Formula	Symmetry	Functional	Remark	Result
Zr2HfO6	P-3m1	SevenNet-0 (machine-learned potential)	-	volume of the conventional unit cell 100.9 Å³; number of atoms in the cell 9; volume per atom 11.21 Å³
silver tin selenide (AgSnSe2)	R-3m, no. 166	r2SCAN	-	volume of the conventional unit cell (hexagonal axes) 276.6 Å³; number of atoms in the cell 12
α-O5V2	Pmmn, no. 59	PBE0	-	volume of the conventional unit cell 192.9 Å³; number of formula units Z 2
GdLi2N3Si	C2/m, no. 12	r2SCAN	-	volume of the conventional unit cell 352.5 Å³; number of atoms in the cell 28
N8SiTi5	F-43m, no. 216	PBE	-	volume of the conventional unit cell (56 atoms) 589.8 Å³
AgBaPSe4	I-4, no. 82	PBEsol	doubtful: it relaxed to a cell whose proportions differ from the given one's by over 8%	volume of the conventional unit cell (14 atoms) 436.3 Å³
hafnium tantalum niobium carbide (HfTa4NbC6)	P3m1, no. 156	PET-OMat-S (machine-learned potential)	-	volume of the conventional unit cell (Z = 1) 137.4 Å³; volume per atom 11.45 Å³
strontium calcium zirconium nitride (Sr3CaZr4N8)	C2/m, no. 12	r2SCAN	-	volume of the conventional unit cell 457.0 Å³; number of formula units Z 2
As3In5Sb2	C2/m, no. 12	MACE-MPA-0 (machine-learned potential)	-	volume of the conventional unit cell (20 atoms) 510.2 Å³
Ge2O6Ti	P-31m, no. 162	r2SCAN	-	volume of the conventional unit cell 86.22 Å³; number of formula units Z 1; volume per atom 9.580 Å³
nickel germanide (NiGe)	P2_13, no. 198	MACE-MPA-0 (machine-learned potential)	-	volume of the conventional unit cell 103.8 Å³; number of formula units Z 4; volume per atom 12.98 Å³
cesium lanthanum neodymium selenide (Cs2LaNdSe4)	P2/m, no. 10	r²SCAN+rVV10	-	volume of the conventional unit cell (8 atoms) 279.7 Å³
O5Te2	P2_1, no. 4	r2SCAN	-	volume of the conventional unit cell 199.5 Å³; number of atoms in the cell 14; volume per atom 14.25 Å³
Sr-Cd-In-Sn compound Sr4CdInSn2	Pmm2, no. 25	r2SCAN	-	volume of the conventional unit cell 284.7 Å³; number of formula units Z 1
Nb-Co-Al compound Nb2CoAl3	Cmmm, no. 65	PBEsol	-	volume of the conventional unit cell (12 atoms) 178.6 Å³
CdBe3S3Se	Pmm2	PET-OMat-S (machine-learned potential)	-	volume of the conventional unit cell 141.5 Å³; number of formula units Z 1
Al3N2P	P3m1, no. 156	PET-OMAD-S (machine-learned potential)	-	volume of the conventional unit cell (Z = 1) 79.42 Å³; volume per atom 13.24 Å³
SrZrN2	R-3m	HSE06	-	volume of the conventional unit cell (hexagonal axes) 173.2 Å³; number of atoms in the cell 12; volume per atom 14.43 Å³
Mn(OH)4	Pc	r²SCAN+rVV10	-	volume of the conventional unit cell (18 atoms) 125.8 Å³
strontium calcium oxide (Sr3CaO4)	Pm-3m, no. 221	WC	-	volume of the conventional unit cell 129.3 Å³; number of formula units Z 1
F5In2OW	I4mm, no. 107	optPBE-vdW	-	volume of the conventional unit cell (Z = 2) 344.7 Å³
manganese niobium oxide (Mn3Nb2O10)	P4_2/mnm, no. 136	r²SCAN+U	-	volume of the conventional unit cell (30 atoms) 322.5 Å³; volume per atom 10.75 Å³
lanthanum niobium oxide (LaNbO4)	P-4m2, no. 115	revPBE	-	volume of the conventional unit cell (Z = 1) 78.80 Å³
Ca2O7Si2Zn	P-42_1m, no. 113	r2SCAN	-	volume of the conventional unit cell 304.3 Å³; number of atoms in the cell 24
gallium aluminum antimonide (GaAlSb2)	Cm, no. 8	PET-MAD-S 1.6 (machine-learned potential)	-	volume of the conventional unit cell 701.6 Å³; number of atoms in the cell 24
NO16P3Sb4	Cm, no. 8	vdW-DF-cx	-	volume of the conventional unit cell 661.0 Å³; number of atoms in the cell 48
In-Ga-Sn compound In8GaSn6	R-3, no. 148	PET-OMAD-S (machine-learned potential)	-	volume of the conventional unit cell (hexagonal axes, 45 atoms) 1160 Å³
Ga3NP2	Imm2, no. 44	PET-OMAD-S (machine-learned potential)	-	volume of the conventional unit cell 200.8 Å³; number of atoms in the cell 12
K3NbO(HF2)F5	C2/c	r2SCAN	-	volume of the conventional unit cell (52 atoms) 831.5 Å³
sodium lithium tantalum oxide (NaLiTa2O6)	Cmmm, no. 65	r2SCAN	-	volume of the conventional unit cell 232.8 Å³; number of atoms in the cell 20
Ta-Ru-Co compound TaRu2Co3	P3m1, no. 156	PBEsol	-	volume of the conventional unit cell 75.89 Å³; number of atoms in the cell 6
TiPt2Au	Pmmn	r2SCAN	-	volume of the conventional unit cell 125.0 Å³; number of formula units Z 2; volume per atom 15.62 Å³